Calculated properties

r2SCAN run on CrMnRu4Ga2 (P4/mmm) finished: worst-axis resistivity scaling figure of merit ρ0 × λ = 19.9 ×10⁻¹⁶ Ω m²
r²SCAN with HSE06 band edges run on Gd3Si5/InAlP2(110) contact (remark: this method failed a lab check: a barrier's change between two contacts on one III–V crystal; this method failed a lab check: a barrier's change between two nitrides or other such compounds on Si or Ge; 4f levels left out) finished: Schottky barrier Φn = 1.10 eV, Schottky barrier Φp = 1.13 eV
r2SCAN run on Ta4GeC2N (P-6m2) finished: DOS at the Fermi level (SOC included) = 0.32 per eV per atom
r²SCAN with HSE06 band edges run on La2OSeF2 (R-3m), vacant La site, site 6c at 0 0 0.13 finished: (2-/+) level relative to the valence band maximum = 0.90 eV, (2-/+) level's depth below the conduction band minimum = 2.86 eV, (3-/2-) level relative to the valence band maximum = 1.17 eV, (3-/2-) level's depth below the conduction band minimum = 2.59 eV